First-principles data

| crystal | symmetry | case | method | mean lattice thermal conductivity at 300 K by the Boltzmann equation in a learned potential [W/(m K)] | lattice thermal conductivity in its best direction at 300 K by the Boltzmann equation in a learned potential [W/(m K)] | lattice thermal conductivity in its worst direction at 300 K by the Boltzmann equation in a learned potential [W/(m K)] | ratio of the best direction's lattice thermal conductivity to the worst's at 300 K by the Boltzmann equation in a learned potential | mean lattice thermal conductivity with one isotope of each element at 300 K by the Boltzmann equation in a learned potential [W/(m K)] | mean width of the phonons, as a share of their frequency, at 300 K by the Boltzmann equation in a learned potential [%] |
|---|---|---|---|---|---|---|---|---|---|
| CsNi<sub>3</sub>ScHf<sub>2</sub>Te<sub>6</sub> | #157 | temperature: 300 | Boltzmann equation in PET-MAD, on a structure that the potential relaxed and DFT didn't | 1.04 | 1.48 | 0.15 | 9.81 | 1.05 | 2.10 |
| GdYO3 | R-3 | temperature: 300 | Boltzmann equation in PET-OMat, on a structure that the potential relaxed and DFT didn't | 7.75 | 7.97 | 7.30 | 1.09 | 7.79 | 2.17 |
| CuAl<sub>2</sub>Si<sub>2</sub>As<sub>5</sub> | #5 | temperature: 300 | Boltzmann equation in PET-MAD, on a structure that the potential relaxed and DFT didn't | 20.82 | 21.90 | 19.50 | 1.12 | 20.99 | 0.59 |
| Al3SbTe3 | Pm | temperature: 300 | Boltzmann equation in PET-MAD, on a structure that the potential relaxed and DFT didn't | 6.55 | 9.72 | 4.50 | 2.16 | 6.90 | 0.60 |